Computed values

- Pd8SnP2 (palladium tin phosphide) [C2/m]: r2SCAN meta-GGA energy above hull 21 meV/atom, cohesive energy 4.41 eV/atom, states at Fermi level 0.38 per eV per atom, unenhanced Sommerfeld coefficient 9.9 mJ/(mol K²), density 10.17 g/cm³, formation energy with spin-orbit coupling -0.511 eV/atom
- Ag2AuIrCl8 (silver gold iridium chloride) [P-1]: r2SCAN+rVV10 energy above hull 24 meV/atom, cohesive energy 2.99 eV/atom, states at Fermi level 0.08 per eV per atom, unenhanced Sommerfeld coefficient 2.3 mJ/(mol K²), density 5.46 g/cm³, formation energy with spin-orbit coupling -0.638 eV/atom
- Y2Ni4Sn3 [Cmce]: r2SCAN meta-GGA energy above hull 89 meV/atom, cohesive energy 4.52 eV/atom, states at Fermi level 0.49 per eV per atom, unenhanced Sommerfeld coefficient 10.44 mJ/(mol K²), density 7.89 g/cm³, formation energy with spin-orbit coupling -0.445 eV/atom
- Hf-Mo-Mn compound HfMo2Mn9 [Cm]: r2SCAN meta-GGA energy above hull 170 meV/atom, cohesive energy 3.77 eV/atom, states at Fermi level 0.70 per eV per atom, unenhanced Sommerfeld coefficient 19.8 mJ/(mol K²), density 8.56 g/cm³, formation energy with spin-orbit coupling 0.121 eV/atom
- Cu3Ag [Pmmn]: r2SCAN meta-GGA energy above hull 88 meV/atom, cohesive energy 3.55 eV/atom, states at Fermi level 0.28 per eV per atom, unenhanced Sommerfeld coefficient 2.60 mJ/(mol K²), density 9.56 g/cm³
- LaPdO3 (lanthanum palladium oxide) [R-3c]: r2SCAN meta-GGA energy above hull 62 meV/atom, cohesive energy 5.44 eV/atom, states at Fermi level 0.30 per eV per atom, unenhanced Sommerfeld coefficient 3.60 mJ/(mol K²), density 7.58 g/cm³
- BaSrPdO4 [I4mm]: r2SCAN meta-GGA energy above hull 63 meV/atom, cohesive energy 4.75 eV/atom, states at Fermi level 0.26 per eV per atom, unenhanced Sommerfeld coefficient 4.34 mJ/(mol K²), density 6.39 g/cm³
- LaPdSn2 [Cmcm]: r2SCAN meta-GGA energy above hull 0.0 meV/atom, cohesive energy 4.49 eV/atom, states at Fermi level 0.42 per eV per atom, unenhanced Sommerfeld coefficient 3.92 mJ/(mol K²), density 7.90 g/cm³, formation energy with spin-orbit coupling -0.849 eV/atom
- ErNiGa2 [Cmcm]: r2SCAN meta-GGA energy above hull 0.0 meV/atom, states at Fermi level 0.36 per eV per atom, unenhanced Sommerfeld coefficient 3.36 mJ/(mol K²), density 9.13 g/cm³
- ScCoC2 (scandium cobalt carbide) [Amm2]: r2SCAN meta-GGA energy above hull 2 meV/atom, cohesive energy 6.35 eV/atom, states at Fermi level 0.36 per eV per atom, unenhanced Sommerfeld coefficient 3.44 mJ/(mol K²), density 5.10 g/cm³
- Ag-Zn compound AgZn3 [P-6m2]: r2SCAN meta-GGA energy above hull 19 meV/atom, cohesive energy 1.84 eV/atom, states at Fermi level 0.23 per eV per atom, unenhanced Sommerfeld coefficient 2.16 mJ/(mol K²), density 8.42 g/cm³
- La15Ni8O32 (lanthanum nickel oxide) [Cm]: r2SCAN+U energy above hull 24 meV/atom, states at Fermi level 0.08 per eV per atom, unenhanced Sommerfeld coefficient 10.4 mJ/(mol K²), density 6.84 g/cm³
- Pd-Hf-In compound Pd2HfIn [Fm-3m]: r2SCAN meta-GGA energy above hull 0.0 meV/atom, cohesive energy 4.97 eV/atom, states at Fermi level 0.55 per eV per atom, unenhanced Sommerfeld coefficient 5.16 mJ/(mol K²), density 11.99 g/cm³, formation energy with spin-orbit coupling -0.731 eV/atom
- W-Mo compound W3Mo [Cm]: r2SCAN meta-GGA energy above hull 4 meV/atom, cohesive energy 7.38 eV/atom, states at Fermi level 0.39 per eV per atom, unenhanced Sommerfeld coefficient 3.72 mJ/(mol K²), density 16.96 g/cm³, formation energy with spin-orbit coupling 0.003 eV/atom
- Cu-Ag-In compound Cu3Ag2In8 [Cmmm]: r2SCAN meta-GGA energy above hull 73 meV/atom, cohesive energy 2.82 eV/atom, states at Fermi level 0.32 per eV per atom, unenhanced Sommerfeld coefficient 9.8 mJ/(mol K²), density 8.02 g/cm³
- Sc3Co7B2 (scandium cobalt boride) [R-3m]: r2SCAN meta-GGA energy above hull 30 meV/atom, cohesive energy 5.14 eV/atom, states at Fermi level 0.46 per eV per atom, unenhanced Sommerfeld coefficient 13.1 mJ/(mol K²), density 6.58 g/cm³
- Tm-In compound TmIn [Pm-3m]: r2SCAN meta-GGA energy above hull 17 meV/atom, states at Fermi level 0.50 per eV per atom, unenhanced Sommerfeld coefficient 2.36 mJ/(mol K²), density 9.35 g/cm³
- Sc-Pd-Al compound ScPd6Al5 [Cmmm]: r2SCAN meta-GGA energy above hull 33 meV/atom, cohesive energy 4.79 eV/atom, states at Fermi level 0.34 per eV per atom, unenhanced Sommerfeld coefficient 9.7 mJ/(mol K²), density 7.65 g/cm³
- TiVMnCo [P4mm]: r2SCAN meta-GGA energy above hull 112 meV/atom, cohesive energy 4.53 eV/atom, states at Fermi level 0.77 per eV per atom, unenhanced Sommerfeld coefficient 7.20 mJ/(mol K²), density 7.11 g/cm³
- Sr-Al-Sn compound Sr2AlSn3 [Cm]: r2SCAN meta-GGA energy above hull 93 meV/atom, cohesive energy 3.30 eV/atom, states at Fermi level 0.43 per eV per atom, unenhanced Sommerfeld coefficient 6.12 mJ/(mol K²), density 5.23 g/cm³, formation energy with spin-orbit coupling -0.474 eV/atom
- HoOsB4 (holmium osmium boride) [Pbam]: r2SCAN meta-GGA (remark: 4f levels left out) energy above hull 0.0 meV/atom, states at Fermi level 0.13 per eV per atom, unenhanced Sommerfeld coefficient 1.92 mJ/(mol K²), density 10.92 g/cm³, formation energy with spin-orbit coupling -0.654 eV/atom
- Hf3NiAl2N (hafnium nickel aluminum nitride) [Fd-3m]: r2SCAN meta-GGA energy above hull 0.0 meV/atom, cohesive energy 6.14 eV/atom, states at Fermi level 0.23 per eV per atom, unenhanced Sommerfeld coefficient 3.78 mJ/(mol K²), density 10.51 g/cm³, formation energy with spin-orbit coupling -1.037 eV/atom
- LaIn3 [I4/mmm]: r2SCAN meta-GGA energy above hull 71 meV/atom, cohesive energy 3.31 eV/atom, states at Fermi level 0.59 per eV per atom, unenhanced Sommerfeld coefficient 5.56 mJ/(mol K²), density 7.31 g/cm³ [observed: LaIn3 (AuCu3 type, Pm-3m): Sommerfeld coefficient 6.28 mJ/(mol K²)]
- HfNiB4 (hafnium nickel boride) [Pbam]: r2SCAN meta-GGA energy above hull 49 meV/atom, cohesive energy 6.53 eV/atom, states at Fermi level 0.29 per eV per atom, unenhanced Sommerfeld coefficient 4.14 mJ/(mol K²), density 8.91 g/cm³, formation energy with spin-orbit coupling -0.565 eV/atom
- Ni-Cu compound NiCu [P4/nmm]: r2SCAN meta-GGA energy above hull 30 meV/atom, cohesive energy 4.24 eV/atom, states at Fermi level 0.68 per eV per atom, unenhanced Sommerfeld coefficient 3.20 mJ/(mol K²), density 9.26 g/cm³
- Pd16SbP5 [P-1]: r2SCAN meta-GGA energy above hull 24 meV/atom, cohesive energy 4.35 eV/atom, states at Fermi level 0.39 per eV per atom, unenhanced Sommerfeld coefficient 20.0 mJ/(mol K²), density 10.06 g/cm³, formation energy with spin-orbit coupling -0.474 eV/atom
- Sc-Zn-Ga compound Sc3Zn3Ga2 [Cmcm]: r2SCAN meta-GGA energy above hull 65 meV/atom, cohesive energy 3.27 eV/atom, states at Fermi level 0.57 per eV per atom, unenhanced Sommerfeld coefficient 10.72 mJ/(mol K²), density 5.44 g/cm³
- Hf-Ti-Sn compound HfTi6Sn6 [P6/mmm]: r2SCAN meta-GGA energy above hull 6 meV/atom, cohesive energy 4.55 eV/atom, states at Fermi level 0.48 per eV per atom, unenhanced Sommerfeld coefficient 14.6 mJ/(mol K²), density 7.40 g/cm³, formation energy with spin-orbit coupling -0.392 eV/atom
- CrFe14Al [P4/mmm]: r2SCAN meta-GGA energy above hull 20 meV/atom, cohesive energy 4.56 eV/atom, states at Fermi level 0.60 per eV per atom, unenhanced Sommerfeld coefficient 22.7 mJ/(mol K²), density 7.53 g/cm³
- Pd2Fe2ZrHf2As4 [Pm]: r2SCAN meta-GGA energy above hull 49 meV/atom, cohesive energy 5.05 eV/atom, states at Fermi level 0.17 per eV per atom, unenhanced Sommerfeld coefficient 4.4 mJ/(mol K²), density 9.32 g/cm³, formation energy with spin-orbit coupling -0.733 eV/atom
- Ir2Rh2CoCa2B4 [Fmmm]: r2SCAN meta-GGA energy above hull 79 meV/atom, cohesive energy 5.94 eV/atom, states at Fermi level 0.41 per eV per atom, unenhanced Sommerfeld coefficient 10.6 mJ/(mol K²), density 8.93 g/cm³, formation energy with spin-orbit coupling -0.585 eV/atom
- Mg-Cr-Rh compound Mg4CrRh5 [P4/mmm]: r2SCAN meta-GGA energy above hull 17 meV/atom, cohesive energy 4.16 eV/atom, states at Fermi level 0.54 per eV per atom, unenhanced Sommerfeld coefficient 12.6 mJ/(mol K²), density 7.60 g/cm³